| Compound | Space group | Functional | Result |
|---|---|---|---|
| SnPb3Se4 | I4/mmm | PET-OMat-S (machine-learned potential) | volume of the unit cell (16 atoms) 472.0 Å³ |
| InTi3B4 | Pmmm | r2SCAN+SOC | volume of the unit cell 88.04 Å³; number of formula units Z 1; volume per atom 11.00 Å³ |
| Al4Te2SeS | P3m1 | PBE+D3(BJ) | volume of the unit cell 212.6 Å³; number of atoms in the cell 8 |
| Mo3Ti3C4N2 | P4mm | GGA-PBEsol | volume of the unit cell (Z = 1) 118.1 Å³ |
| Mg3MnO4 | R-3m | r²SCAN | volume of the unit cell (hexagonal axes, 24 atoms) 232.1 Å³ |
| AlMo2Nb2 | R-3m | r²SCAN | volume of the unit cell (hexagonal axes, 15 atoms) 248.4 Å³ |
| SnZnAg2O4 | Pc | r²SCAN | volume of the unit cell 240.6 Å³; number of formula units Z 2 |
| rubidium ferrite | P2_1/c | r2SCAN+U | volume of the unit cell (32 atoms) 542.1 Å³ |